| Crystal | Symmetry | Functional | Result |
|---|---|---|---|
| orthorhombic mercury oxide | - | r2SCAN+D3(BJ) | unit cell volume 130.0 Å³; number of atoms in the cell 8 |
| Hf2Hg2B3 | No. 164 | DFT-r2SCAN | unit cell volume 197.5 Å³; number of atoms in the cell 14 |
| Li3Co2VO6 | No. 5 | r2SCAN+U | unit-cell volume 214.1 Å³; number of atoms in the cell 24; volume per atom 8.920 Å³ |
| baddeleyite-type TiO2 | P21/c | MACE-MPA-0+D3(BJ) (machine-learned potential) | unit cell volume 116.1 Å³; number of formula units Z 4; volume per atom 9.678 Å³ |
| CdSb2 | No. 205 | PET-MAD-S 1.6 (machine-learned potential) | conventional cell volume 351.1 Å³; number of atoms in the cell 12 |
| zinc-blende GaSb | F-43m | DFT (LDA) | unit cell volume 221.2 Å³; number of atoms in the cell 8 |
| Mg4Pt3Hg | No. 123 | PET-OMat-S (machine-learned potential) | volume of the conventional unit cell (8 atoms) 135.7 Å³ |
| BiNbO3 | No. 14 | r2SCAN+rVV10 | cell volume V 301.4 Å³; number of formula units Z 4 |